First-principles data

Hf2Co3Si4 [Cmce] by r²SCAN -> interband ε2 (3 eV) 13, interband ε2 (5 eV) 12
BaAgSeF [P4/nmm], Se(3d) photoemission peak, reference: 2H-NbSe2, in space group 194 by r²SCAN -> binding energy from the valence band top 53.25 eV, binding energy shift 0.15 eV, initial state part of the shift -0.49 eV, screening part of the shift 0.64 eV
ordered Cd0.5Zn0.5S [Pmn2_1] by r²SCAN -> largest Pockels coefficient 2.46 pm/V, largest n3r 31.3 pm/V, largest n3r over the permittivity along the field 3.39 pm/V
MnPt5Si [P4/mmm] by r²SCAN -> site moments (Mn) 4.10 μB, site moments (Si) -0.04 μB
BF3·HF [P-1] by r2SCAN+rVV10 -> formation energy -2.5 eV per atom
BaSrMg2Ge2 [P4mm] by r²SCAN -> nearest neighbours (Mg–Ge) 2.82 Å, nearest neighbours (Sr–Ge) 3.39 Å, nearest neighbours (Ba–Ge) 3.43 Å
ScGaAl2N4 [Pmm2] by r²SCAN (remark: doubtful) -> hole mass (harmonic mean over directions) 2.135 m_e
trisodium phosphate (Na3PO4) [R3c] by r²SCAN -> volume 12 Å³ per atom